Compound & Space group & Method & Result \\
\hline
intermetallic WAl & Cmmm, orthorhombic & revTPSS & cell volume 60.50 Å³; number of formula units Z 2 \\
CaPbH4 & P-6m2 & LDA & cell volume (6 atoms) 65.56 Å³; volume per atom 10.93 Å³ \\
cubic Laves phase LaAl2 & Fd-3m & MACE-MPA-0 (machine-learned potential) & cell volume (24 atoms) 538.8 Å³ \\
intermetallic Ru$_{3}$Sn$_{4}$ & R$\bar{3}$m, rhombohedral & PBEsol & cell volume (hexagonal axes, 21 atoms) 382.2 Å³ \\
Zn$_{3}$SeTe$_{2}$ & Imm2, orthorhombic & PBEsol & cell volume 312.1 Å³; number of formula units Z 2; volume per atom 26.01 Å³ \\
WSiC$_{2}$ & P6$_{3}$mc, hexagonal & PBE & cell volume (Z = 2) 94.31 Å³ \\
Cd$_{2}$Be$_{3}$O$_{5}$ (cadmium beryllium oxide) & I$\bar{4}$m2, tetragonal & HSE06 & cell volume 198.1 Å³; number of formula units Z 2 \\
zinc-blende SnGe & - & r2SCAN & cell volume 230.1 Å³; number of formula units Z 4; volume per atom 28.76 Å³ \\